Formula	Functional	Remark	Result
R-3m NaInSe2(10-11) on R-3m TlErS2(0001)	r²SCAN+rVV10	-	work of separation 0.538 J/m²; shortest distance across 2.68 Å; interface dipole 0.299 eV
film of orthorhombic YCuS₂ (001) on cubic Li₂Te (111)	r²SCAN+rVV10	-	work of separation 0.36 J/m²; shortest distance across 2.50 Å; interface dipole 0.49 eV
P4/mbm V3B2(110) on P6/mmm LaZn5(10-10)	r²SCAN+rVV10	-	work of separation 3.57 J/m²; shortest distance across 2.43 Å; contact potential 0.839 eV
film of hexagonal GdInO₃ (101̄0) on monoclinic As₂Se₃ (010)	r²SCAN+rVV10	-	work of separation 0.43 J/m²; shortest distance across 2.76 Å; interface dipole 0.03 eV
film of tetragonal SnO (001) on triclinic HfZrO₄ (001) [baddeleyite (001)]	r²SCAN+rVV10	-	work of separation 0.830 J/m²; shortest distance across 2.94 Å; interface dipole -0.783 eV
Pm-3m YZn(110) on P4/mmm TaRu(101)	r²SCAN+rVV10	-	work of separation 3.29 J/m²; shortest distance across 2.72 Å; contact potential -1.00 eV
film of hexagonal YGa₂ (0001) on fcc Cu (111)	r²SCAN+rVV10	-	work of separation 2.57 J/m²; shortest distance across 2.55 Å; contact potential -0.950 eV
film of cubic ScAl₃ (110) on tetragonal ZnSiAs₂ (101)	r²SCAN+rVV10	this method failed a lab check: work of separation	work of separation 1.54 J/m²